crystal  symmetry  theory  result
Ti<sub>2</sub>Be<sub>2</sub>Al  Fdd2, orthorhombic  DFT (r2SCAN)  unit cell volume (40 atoms) 536.0 Å³; volume per atom 13.40 Å³
Ba<sub>2</sub>Ti<sub>2</sub>Fe<sub>2</sub>As<sub>4</sub>O  I4/mmm, tetragonal  CHGNet 0.3.0 (machine-learned potential)  unit cell volume 448.2 Å³; number of formula units Z 2
LuAlN2  R-3m  HSEsol  unit-cell volume (hexagonal axes, 12 atoms) 127.6 Å³
Cu<sub>2</sub>BeGeS<sub>4</sub>  I-4, tetragonal  hybrid DFT (HSE06)  unit cell volume 277.4 Å³; number of formula units Z 2